formula	symmetry	method	transport spin polarization P$_{t}$ [%]
trigonal Os$_{3}$Na$_{5}$O$_{12}$	P31m, #157	r2SCAN meta-GGA	-100